Computed values

Task: estimate the PET-OMat-S+D3(BJ) (machine-learned potential) result for TaLiO3 (space group Cmcm).
Answer: unit cell volume 278.6 Å³ and number of formula units Z 4

Q: What does DFT-PBEsol give for Cd8RbK3Cs4Sb4As4 (space group P1)?
A: The unit cell volume is 761.3 Å³ and the number of formula units Z is 1.